{"formula": "In₂HfCl₆", "sg": "#225", "case": "temperature: 600, doping: 21", "xc": "r2SCAN's bands with HSE06's correction to the gap (without spin-orbit coupling)", "calculated band gap of the band structure used (negative for band overlap) [eV]": 4.11}
{"formula": "DyGa₃Ge₃", "sg": "#146", "case": "temperature: 300, doping: 21", "xc": "DFT (r2SCAN)", "remark": "4f levels left out", "calculated band gap of the band structure used (negative for band overlap) [eV]": -0.20}